DFT results

- (0001) Cd12Sr2Li3Na surface [P-6m2]: r2SCAN surface formation energy 0.64 J/m²
- S [Pnnm], (001) surface: r2SCAN+D4 surface formation energy 0.12 J/m²
- (121) Al2GeO5 surface [Pnnm], outermost layer Al (out of AlO), subsurface 2 O (out of Al2Ge2O7), Al, O, Al2Ge2O5 (out of Al2Ge2O7), O (out of AlO) and O: r2SCAN surface formation energy 1.34 J/m²
- (121) Pt6Cu3SiB3S14 surface [P222_1]: PBEsol (remark: may be polar) surface formation energy 0.88 J/m²
- (332) anti-bixbyite calcium nitride surface: r2SCAN (remark: may be polar) surface formation energy 0.89 J/m²
- (111) TaTiN3 surface [Ibca]: r2SCAN surface formation energy 1.25 J/m²
- (221) AlGd3O6 surface [Cmc2_1]: r2SCAN (remark: may be polar) surface formation energy 1.26 J/m²
- (001) Pb2NaIO6 surface [P2_1/c], outermost layer Pb, subsurface O: r2SCAN surface formation energy 0.59 J/m²
- (001) Rh4MgSe8 surface [F-43m], 15.6 Å film: rMS-RPBEl (remark: doubtful: it includes the strain energy of another functional's geometry) surface formation energy 0.25 J/m²
- β1-NiZn [P4/mmm], (101) surface, ending in NiZn over NiZn: r2SCAN surface formation energy 1.67 J/m²
- (010) Si15C16P surface [Pm]: r2SCAN surface formation energy 2.33 J/m²
- Ni5SnAs2 [Immm], (001) surface, 11.1 Å film: PET-OMat-S (machine-learned potential) surface formation energy 1.08 J/m²
- (111) GaNiGe surface [F-43m], no spin: r2SCAN surface formation energy 1.10 J/m²
- (114) Al7Ti surface [P4/nmm]: r2SCAN surface formation energy 1.15 J/m²
- (211) AlTh4Ge surface [I422]: r2SCAN+rVV10 surface formation energy 1.45 J/m²
- (111) CoCaH3 surface [Pm-3m]: r2SCAN surface formation energy 1.46 J/m²